At the r²SCAN+rVV10 level, Fm-3m VN(100)/P-4m2 InGaSb<sub>2</sub>(001) [zincblende (100)] shows a smallest cross-interface atomic separation of 2.29 Å and an interfacial dipole energy of -0.72 eV. According to r²SCAN+rVV10, P6<sub>3</sub>/mcm Y<sub>5</sub>Si<sub>3</sub>(0001)/R-3m KLaS<sub>2</sub>(0001) has a smallest cross-interface atomic separation of 2.74 Å and an interfacial dipole energy of 2.42 eV. At the r²SCAN+rVV10 level, F-43m CdS(100) on F-43m InP(100), fit 2 shows a smallest cross-interface atomic separation of 2.51 Å and an interfacial dipole energy of 0.639 eV. At the r²SCAN+rVV10 level, Fddd RuAl<sub>2</sub>(111)/Fd-3m C(111) shows a smallest cross-interface atomic separation of 1.95 Å. According to r²SCAN+rVV10, R-3m SrSn2As2(0001) on P42/mnm MgF2(100) has a smallest cross-interface atomic separation of 3.03 Å and an interfacial dipole energy of -0.134 eV. According to r²SCAN+rVV10, Pm-3m PbTiO<sub>3</sub>(100)/Fd-3m Si(100) has a smallest cross-interface atomic separation of 1.75 Å. According to r²SCAN+rVV10, Pm-3m YMg(111)/R-3m MgB<sub>9</sub>N(0001) has a smallest cross-interface atomic separation of 2.40 Å and an interfacial dipole energy of -0.93 eV. According to r²SCAN+rVV10, I4/mmm NbPd3(001) on Pnma CaTiO3(010) has a smallest cross-interface atomic separation of 2.02 Å and an interfacial dipole energy of 3.22 eV. At the r²SCAN+rVV10 level, Fd-3m TiW(100) [bcc (100)]/I4/mmm Sr<sub>2</sub>ZnN<sub>2</sub>(001) shows a smallest cross-interface atomic separation of 1.85 Å and an interfacial dipole energy of 3.24 eV. According to r²SCAN+rVV10, Pm-3m LaCd(111)/P-6m2 InSe(0001) has a smallest cross-interface atomic separation of 2.79 Å and an interfacial dipole energy of -3.16 eV. According to r²SCAN+rVV10, Im-3m Nb(100)/P-1 HfZrO<sub>4</sub>(110) [baddeleyite (110)], fit 4 has a smallest cross-interface atomic separation of 2.14 Å and an interfacial dipole energy of 1.06 eV. At the r²SCAN+rVV10 level, Fd-3m HfW2(100) on Fm-3m NaCl(100) shows a smallest cross-interface atomic separation of 2.56 Å and an interfacial dipole energy of 0.99 eV. At the r²SCAN+rVV10 level, I4/mcm Fe<sub>2</sub>B(001)/Fd-3m C(100) shows a smallest cross-interface atomic separation of 1.59 Å and an interfacial dipole energy of 0.205 eV. According to r²SCAN+rVV10, Pm-3m YPt<sub>3</sub>(110)/Ia-3 Sc<sub>2</sub>O<sub>3</sub>(110) has a smallest cross-interface atomic separation of 2.08 Å and an interfacial dipole energy of 1.81 eV. According to r²SCAN+rVV10, Im-3m Mo(110) on P3121 BiPO4(10-10) has a smallest cross-interface atomic separation of 2.09 Å. According to r²SCAN+rVV10, P4/nmm Ta<sub>2</sub>Se(001)/P6<sub>3</sub>mc CdSe(10-10) has a smallest cross-interface atomic separation of 3.37 Å and an interfacial dipole energy of -0.767 eV. At the r²SCAN+rVV10 level, Fm-3m ThN(100) on P21 HfZrO4(001) [ferroelectric hafnia (100)] shows a smallest cross-interface atomic separation of 2.42 Å and an interfacial dipole energy of -1.62 eV. At the r²SCAN+rVV10 level, Pnnm Pd2B(010) on I4/mmm Ca4Bi2O(001) shows a smallest cross-interface atomic separation of 2.71 Å and an interfacial dipole energy of 0.59 eV. At the r²SCAN+rVV10 level, Pm-3m LaPd3(111) on P-3m1 SrMg2As2(0001) shows a smallest cross-interface atomic separation of 2.57 Å and an interfacial dipole energy of 0.50 eV. At the r²SCAN+rVV10 level, Pm-3m ScPt<sub>3</sub>(100)/Fm-3m RbF(100), fit 2 shows a smallest cross-interface atomic separation of 2.04 Å and an interfacial dipole energy of 4.13 eV. At the r²SCAN+rVV10 level, Fm-3m Cu(111)/P3m1 CuScS<sub>2</sub>(11-20) shows a smallest cross-interface atomic separation of 2.27 Å and an interfacial dipole energy of 0.656 eV. According to r²SCAN+rVV10, F-43m CdS(100)/F-43m GaAs(100), fit 2 has a smallest cross-interface atomic separation of 2.40 Å. At the r²SCAN+rVV10 level, P6/mmm SrAg<sub>5</sub>(10-10)/P2<sub>1</sub>/c ZrO<sub>2</sub>(110) shows a smallest cross-interface atomic separation of 2.34 Å and an interfacial dipole energy of 0.39 eV. According to r²SCAN+rVV10, P4/mbm Ta3B2(110) on Pnma BeAl2O4(010), fit 2 has a smallest cross-interface atomic separation of 1.94 Å.